Calculated properties

formula  space group  functional  unit-cell volume [Å³]  number of formula units Z
Pt8Sc  I4/mmm, tetragonal  r2SCAN-L  285.7  2